DFT results

Crystal, Symmetry, Theory, Result
hafnium zirconium antimonide (HfZr2Sb2), "P4/mbm, no. 127", r²SCAN, (ρλ)_max (worst transport axis) 33.0 ×10⁻¹⁶ Ω m²
La2Mn3FeSi4, P-4m2, r²SCAN, (ρλ)_max (worst transport axis) 61.7 ×10⁻¹⁶ Ω m²; spin polarization P of the electric current -12 %
Y2Ir4AlSi3, P-4m2, r²SCAN, (ρλ)_max (worst transport axis) 21.1 ×10⁻¹⁶ Ω m²
Y-Cr-Fe compound Y2CrFe, "R3m, no. 160", r²SCAN, (ρλ)_max (worst transport axis) 451 ×10⁻¹⁶ Ω m²
Ni-Pd-Zn-Al compound NiPdZnAl, "P4mm, no. 99", r²SCAN, (ρλ)_max (worst transport axis) 8.55 ×10⁻¹⁶ Ω m²
Sc-Co-Ga compound ScCo6Ga6, "Immm, no. 71", r²SCAN, (ρλ)_max (worst transport axis) 24.5 ×10⁻¹⁶ Ω m²
yttrium nickel gold germanide (Y2Ni3AuGe4), "P-4m2, no. 115", r²SCAN, (ρλ)_max (worst transport axis) 19.0 ×10⁻¹⁶ Ω m²
BaAg5Sn7, Imm2, r²SCAN, (ρλ)_max (worst transport axis) 23.4 ×10⁻¹⁶ Ω m²